Ba₄MnSb₃O₁₂ (space group Im3̄m, no. 229) by r2SCAN+U => mean phonon frequency ⟨ω⟩ for Ba atoms 103 1/cm, mean phonon frequency ⟨ω⟩ for Mn atoms 192 1/cm, mean phonon frequency ⟨ω⟩ for Sb atoms 219 1/cm, mean phonon frequency ⟨ω⟩ for O atoms 331 1/cm
Au₆AlBi intermetallic (space group P4/mmm, no. 123) by r2SCAN => number of 5d electrons per gold atom in filled states 9.7, centre of gravity of the occupied Au 5d states with respect to the Fermi energy -4.71 eV, number of 3p electrons per aluminum atom in filled states 2.3, centre of gravity of the occupied Al 3p states with respect to the Fermi energy -4.55 eV, number of 6s electrons per bismuth atom in filled states 2.0, centre of gravity of the occupied Bi 6s states with respect to the Fermi energy -11.12 eV
BaCuSeF (space group P4/nmm) by r2SCAN shifted to the HSE06 gap => long-wavelength refractive index 2.30, ion-clamped dielectric constant 5.30, index of refraction n for 589 nm light 2.45, Δn (long-wavelength limit) 0.147, Δn(589 nm) 0.214, photon energy at which the direct absorption coefficient reaches 1 μm⁻¹ 2.82 eV
(CH₃NH₃)₂AgInBr₆ (space group P3̄, no. 147) by r2SCAN+rVV10 => E(VB) − E(VB−1) 0.00 eV